- ScTaCo2Sb2 (Pmn21), electrons: HSE06 + spin-orbit coupling S (600 K, doping 1e+18 cm⁻³) -704 uV/K, S (600 K, doping 1e+19 cm⁻³) -506 uV/K, S (600 K, doping 1e+20 cm⁻³) -312 uV/K, S (600 K, doping 1e+21 cm⁻³) -136 uV/K
- monoclinic NdTaO4 (#14): DFT-r2SCAN ΔHf -3.48 eV atom⁻¹
- Zn2SeS (R3m), interstitial S: r2SCAN with HSE06 band edges ε(+1/0) − Ev 0.30 eV, Ec − ε(+1/0) 2.32 eV
- hexagonal Y3CuSiSe7 (#173), evaluated at temperature T = 600 K: DFT-r2SCAN phonon thermal conductivity 0.83 W/(m·K), isotopically pure κph 0.84 W/(m·K), lattice thermal conductivity of a polycrystal with 100 nm grains 0.75 W/(m·K), lattice contribution to the thermal diffusivity 0.47 mm²/s, volumetric specific heat at constant volume 1.76 MJ/(m³ K), heat-capacity-weighted mean anharmonic linewidth relative to frequency (%) 6.0
- HfZr2 (P6/mmm), -1.5% biaxial strain in the (0001) plane: r2SCAN+SOC N(E) within ~0.2 eV of EF 0.671 states/eV per atom, Fermi-surface average of vF 4.046 10⁵ m/s, E(ε) − E(0) 7.871 meV per atom, average in-plane stress (σxx + σyy)/2 (tensile > 0) -3.787 GPa
- C11H18Cl2N4OZn (P-1): r2SCAN+rVV10 shifted to the HSE06 gap static index of refraction (electronic only) 1.69, high-frequency dielectric constant ε∞ 2.84, refractive index n (λ = 589 nm) 1.71, Δn(λ → ∞) 0.151, birefringence (λ = 589 nm) 0.165, Abbe value 39
- Ba6Ga12O23(O2) (C2): DFT-r2SCAN net magnetization 0.00 μB per atom
- Cu(111)/Al2O3(01−12) (corundum type): r2SCAN+rVV10 interlayer distance at the interface 2.10 Å
- hexagonal Cu3Si (#194): DFT-r2SCAN elastic constant C11 246 GPa, elastic constant C12 124 GPa, elastic constant C13 116 GPa, elastic constant C33 280 GPa, elastic constant C44 56.7 GPa
- orthorhombic LaY2TaO7 (#63), hole transport: r2SCAN + spin-orbit coupling max. power factor/τ (T = 300 K) 6.6 ×10¹⁰ W/(m K² s), max. power factor/τ (T = 600 K) 17 ×10¹⁰ W/(m K² s), max. power factor/τ (T = 900 K) 23 ×10¹⁰ W/(m K² s)
- tetragonal Sr2Mn3Bi2O2 (#139): DFT-r2SCAN Bader volume averaged over Sr sites 18.0 Å^3, Bader volume averaged over Mn sites 14.8 Å^3, Bader volume averaged over Bi sites 38.6 Å^3, Bader volume averaged over O sites 14.8 Å^3
- rhombohedral K3CuTe2 (#167): r2SCAN+rVV10 Bader volume averaged over K sites 25.4 Å^3, Bader volume averaged over Cu sites 31.4 Å^3, Bader volume averaged over Te sites 62.7 Å^3